Computed values

1. CeCuS2 (space group P2_1/c, No. 14): r2SCAN bulk modulus 74 GPa
2. CaO: PBEsol, Reuss's bound at 300 K, on the crystal relaxed again in that bulk modulus 109 GPa [measured: bulk modulus 112 GPa (300 K, adiabatic)]
3. V2Ni9Ag (space group P4/mmm): r2SCAN bulk modulus 217 GPa
4. Ba2InTaS6 (space group P21/c): r2SCAN+rVV10 bulk modulus 74 GPa
5. RuO2 (space group Pa-3): PET-OMAD-S (machine-learned potential) bulk modulus 295 GPa [measured: bulk modulus 399 GPa (cubic Pa-3)]
6. NbPd6Pt2 (space group C2/m, No. 12): r2SCAN bulk modulus 211 GPa
7. NaLaCo2O5 (space group P2_1/m, No. 11): r2SCAN bulk modulus 157 GPa
8. W3IrPt2 (space group P4/mmm, No. 123): PBEsol bulk modulus 336 GPa
9. Ca2SnGe2 (space group P4/mbm, No. 127): r2SCAN+rVV10 bulk modulus 52 GPa
10. Cs3OBr (space group P6_3/mmc, No. 194): r2SCAN+rVV10 bulk modulus 15 GPa
11. TaW2C (space group P4/nmm, No. 129): r2SCAN bulk modulus 309 GPa
12. La3Ag3Al8 (space group Immm, No. 71): r2SCAN bulk modulus 78 GPa
13. ZrTiSi (space group Fmmm, No. 69): r2SCAN bulk modulus 134 GPa
14. CdAl2S4 (space group Imma): r2SCAN bulk modulus 37 GPa [measured: CdAl2S4 (defect chalcopyrite, I-4): bulk modulus 44.6 GPa (second-order Birch-Murnaghan fit, high-pressure X-ray diffraction)]
15. Sc4AsTeSeS (space group P2/m): PET-OMAD-S (machine-learned potential) bulk modulus 86 GPa
16. Ga5AlP4Sb2 (space group Pmm2): MACE-MPA-0 (machine-learned potential) bulk modulus 70 GPa
17. In3GaAs3Sb (space group R3m): MACE-MPA-0 (machine-learned potential) bulk modulus 50 GPa
18. Co2Pd (space group Pnma, No. 62): r2SCAN bulk modulus 192 GPa
19. KSr2Ni2O6 (space group C2, No. 5): r2SCAN+U bulk modulus 113 GPa
20. KScS2 (space group P6_3/mmc, No. 194): SevenNet-l3i5 (machine-learned potential) bulk modulus 52 GPa
21. TaVCuPtPd12 (space group Immm, No. 71): PBEsol bulk modulus 217 GPa
22. Ba4P2S (space group Fd-3m, No. 227): r2SCAN+rVV10 bulk modulus 30 GPa
23. Sc2NiP (space group P2_1/m, No. 11): r2SCAN bulk modulus 113 GPa
24. Zn2Si2Bi3Sb (space group C2, No. 5): r2SCAN bulk modulus 48 GPa